HSE06+D3 gives columbite MnNb2O6 (remark: D3 may have made this false) a cell volume V of 413.3 Å³ and a number of atoms in the cell of 36.
r²SCAN+rVV10 predicts that BeSnN2 in P3m1 has a unit cell volume (Z = 1) of 41.24 Å³.
MACE-MPA-0 (machine-learned potential) gives ordered In0.25Ga0.25Al1.5BAs3 in P1 a volume of the conventional unit cell of 498.4 Å³, a number of atoms in the cell of 24 and a volume per atom of 20.77 Å³.
PBEsol predicts that HfTi2Ga in Pmmm has a cell volume V (Z = 1) of 68.09 Å³.
MACE-MPA-0 (machine-learned potential) gives Ba4PBiSe in I4mm a cell volume (14 atoms) of 624.7 Å³.
rigid-ion Morse (force field) predicts that gamma-Ni2SiO4 has a cell volume V (Z = 8) of 530.1 Å³ and a volume per atom of 9.465 Å³.
PBE gives TaSbO5 in I4mm a cell volume V (Z = 2) of 265.1 Å³ and a volume per atom of 18.93 Å³.
SevenNet-l3i5+D3(BJ) (machine-learned potential) predicts that M-YTaO4 has a unit cell volume (24 atoms) of 297.4 Å³.